DFT results

| crystal | symmetry | functional | remark | result |
|---|---|---|---|---|
| V₄CN₃ | No. 65 | DFT (PBE) | - | unit cell volume 140.9 Å³; number of atoms in the cell 16; volume per atom 8.803 Å³ |
| Pb₈Tb₁₈TiI₁₈ | No. 8 | r²SCAN+rVV10 | - | unit cell volume 3167 Å³; number of atoms in the cell 90; volume per atom 35.19 Å³ |
| CaSmGa₃O₇ | No. 35 | DFT (r2SCAN) | - | unit cell volume (Z = 4) 645.6 Å³ |
| FeCo₃ | No. 123 | SevenNet-l3i5 (machine-learned potential) | not the ground state | unit cell volume 86.34 Å³; number of atoms in the cell 8; volume per atom 10.79 Å³ |
| NdFeSn | No. 38 | DFT (PBE) | - | unit cell volume 535.2 Å³; number of formula units Z 8; volume per atom 22.30 Å³ |
| ordered Ta₀.₂₅Nb₀.₇₅B | No. 221 | DFT (r2SCAN) | - | unit cell volume 97.48 Å³; number of atoms in the cell 8 |
| RbRuO3 | R-3m | DFT (r2SCAN) | - | unit cell volume (hexagonal axes, Z = 6) 457.0 Å³; volume per atom 15.23 Å³ |
| AuRhF₄ | No. 65 | HSE06+D3(BJ) | - | unit cell volume 185.8 Å³; number of atoms in the cell 12; volume per atom 15.49 Å³ |
| YPt₃B | No. 221 | PET-OMat-S (machine-learned potential) | - | unit cell volume (5 atoms) 81.54 Å³ |
| Zr4CdGeC2 | P-6m2 | DFT (PBE) | - | unit cell volume (Z = 1) 139.8 Å³ |
| CoIr | No. 187 | DFT (r2SCAN) | - | unit cell volume (Z = 1) 25.78 Å³; volume per atom 12.89 Å³ |
| MgCrRh₄Ga₂ | No. 123 | DFT (r2SCAN) | - | unit cell volume 109.5 Å³; number of atoms in the cell 8 |